| crystal | symmetry | method | remark | result |
|---|---|---|---|---|
| monoclinic AgScSi2O6 | C2/c | DFT-r2SCAN | - | total spin moment per formula unit 0.00 μB |
| monoclinic InCr2BS6 | C2/m | r²SCAN+rVV10 | - | magnetic moment per formula unit 0.00 μB |
| vacancy-ordered double perovskite Cs2TiBr6 | - | rev-vdW-DF2 | - | magnetic moment 0.00 μB/formula unit |
| cubic Li2PdGa | F-43m | DFT-PBE | - | magnetic moment 0.00 μB/formula unit |
| TiCoSn | Pnma | DFT-r2SCAN | - | total magnetic moment 0.00 μB/formula unit |
| Ca2Cu3O5 | Cmmm | rev-vdW-DF2 | - | magnetic moment 0.00 μB/formula unit |
| monoclinic Co3SbTe3Se2 | P2_1 | DFT-r2SCAN | - | total spin moment 2.00 μB/formula unit |
| tetragonal Sr7Sc2Hf4V2As2O17 | I4/mmm | DFT-r2SCAN | - | total magnetic moment 0.00 μB per formula unit |
| trigonal GeAs4Te7 | P-3m1 | optB86b-vdW | - | magnetic moment 0.00 μB per formula unit |
| TaVPd14 | P4/mmm | DFT-r2SCAN | - | total magnetic moment 0.00 μB/formula unit |
| Mn4SeS3 | P4/mmm | r²SCAN+rVV10 | - | magnetic moment 0.00 μB per formula unit |
| cubic CeAg2In | Fm-3m | DFT-r2SCAN | other calculations of this phase find no net moment | net moment per formula unit 0.66 μB |